Computed values

Task: estimate the TM result for tetragonal InScLa2N in P4/mmm, tetragonal (remark: doubtful: the cell and its end members may not have kept one structure).
Answer: excess enthalpy over a mechanical mixture of Pm-3m Sc3InN and Pm-3m La3InN 84.15 meV/atom